Task: estimate the PBEsol result for Sn2CdZnLa3 [Imm2, No. 44] (remark: doubtful: the cell and its end members may not have kept one structure).
Answer: energy of mixing from La3Zn2Sn2 and La3Cd2Sn2 in the Immm structure 2.919 meV/atom